Calculated properties

formula, space group, functional, conventional cell volume (Z = 4) [Å³]
orthorhombic RbCuZrS3, No. 63, PBE0, 548.2